Compound & Space group & Theory & Remark & Result \\
\hline
monoclinic GdMoO$_{5}$ & P2$_{1}$/c, no. 14 & r2SCAN meta-GGA & - & volume of the unit cell (Z = 4) 416.1 Å³ \\
rhombohedral CsPd$_{3}$Te$_{2}$ & R-3m, no. 166 & r2SCAN+rVV10 & - & volume of the unit cell (hexagonal axes, 18 atoms) 527.8 Å³ \\
orthorhombic LaCaNiCu & Amm2, no. 38 & DFT (PBEsol) & - & volume of the unit cell (8 atoms) 177.9 Å³; volume per atom 22.24 Å³ \\
wurtzite AlSb & - & DFT-LDA & - & volume of the unit cell 113.5 Å³; number of formula units Z 2 \\
tetragonal Tl$_{2}$FeBrF$_{4}$ & P4/mmm, no. 123 & r2SCAN meta-GGA & - & volume of the unit cell (Z = 1) 156.0 Å³; volume per atom 19.50 Å³ \\
rhombohedral Ni$_{3}$SeO$_{6}$ & R3, no. 146 & PET-OMat-S (machine-learned potential) & not the ground state & volume of the unit cell (hexagonal axes, 30 atoms) 301.6 Å³ \\
orthorhombic TeSeO$_{4}$ & Ima2, no. 46 & HSE06 hybrid DFT & - & volume of the unit cell 388.6 Å³; number of atoms in the cell 24 \\
ZrAgGa & P63/mmc & HISS & - & volume of the unit cell (6 atoms) 110.0 Å³ \\
tetragonal LaPd$_{6}$Pb & P4/mmm, no. 123 & r2SCAN meta-GGA & - & volume of the unit cell 142.4 Å³; number of formula units Z 1; volume per atom 17.80 Å³ \\
tetragonal RbAu$_{4}$In$_{2}$ & I4/mcm, no. 140 & DFT (PBEsol) & - & volume of the unit cell 644.8 Å³; number of atoms in the cell 28 \\
rhombohedral Au$_{6}$As$_{2}$O$_{6}$SeS & R3, no. 146 & MACE-MPA-0 (machine-learned potential) & - & volume of the unit cell (hexagonal axes, 48 atoms) 1012 Å³ \\
Pd2Cu5 & C2/m & r2SCAN meta-GGA & - & volume of the unit cell (Z = 2) 175.9 Å³; volume per atom 12.56 Å³ \\
monoclinic Pb$_{4}$Mg$_{2}$Nb$_{3}$SbO$_{20}$ & Pc, no. 7 & r2SCAN meta-GGA & - & volume of the unit cell 731.4 Å³; number of atoms in the cell 60 \\
HfPdCuIn & F-43m & PET-OMat-S (machine-learned potential) & - & volume of the unit cell 274.7 Å³; number of atoms in the cell 16 \\
monoclinic Ti$_{8}$Ge$_{4}$AlSnPb$_{2}$ & C2/m, no. 12 & HSE06 hybrid DFT & - & volume of the unit cell 607.1 Å³; number of atoms in the cell 32 \\
triclinic Na$_{2}$PdIBr$_{6}$ & P1, no. 1 & r2SCAN+rVV10 & - & volume of the unit cell 307.6 Å³; number of atoms in the cell 10 \\